* Gd2TiAlO6 (Fm-3m): DFT-PBEsol volume of the conventional unit cell (Z = 4) 433.9 Å³
* HgLiP (F-43m, cubic): PBE+D3(BJ) volume of the conventional unit cell 223.7 Å³, number of formula units Z 4
* Al2NbTi5C4 (P3m1, trigonal): DFT-PBEsol volume of the conventional unit cell 150.6 Å³, number of formula units Z 1
* ZnCu3Pt (C2/m, monoclinic): DFT-r2SCAN volume of the conventional unit cell (Z = 4) 253.8 Å³
* ZrMg2Sc (P4/mmm, tetragonal): DFT-r2SCAN volume of the conventional unit cell (Z = 1) 90.04 Å³
* PdMgSi (P2_1/c, monoclinic): DFT-r2SCAN volume of the conventional unit cell (12 atoms) 196.8 Å³, volume per atom 16.40 Å³
* Al4Mo2ErC (I4/mmm, tetragonal): DFT-r2SCAN volume of the conventional unit cell 252.0 Å³, number of formula units Z 2
* TaLaBa2O6 (C2/m, monoclinic): DFT-PBEsol volume of the conventional unit cell 319.7 Å³, number of atoms in the cell 20